We ran r2SCAN+D3(BJ) on the (010) surface plane of NbLuSr2O6 (P21/c) (5.8-Å-thick slab) and found that its surface ionization potential is 4.93 eV.
When the (001) surface plane of YLaTe3 (Cmcm) (terminated by a half layer of LaTe, with Te beneath, from the bulk band edges) is calculated with HSE06, the surface ionization potential is 4.81 eV.
When the (001) surface plane of BeAg2SiSe4 (I-4) (terminated by a half layer of AgBe, with 2 Se beneath, from the bulk band edges) is calculated with HSE06, the surface ionization potential is 6.54 eV.
We ran r²SCAN on the (100) surface plane of MoZnBa2O6 (Fm-3m) (O-terminated, with 2 Ba beneath, from the bulk band edges) and found that its surface ionization potential is 4.06 eV.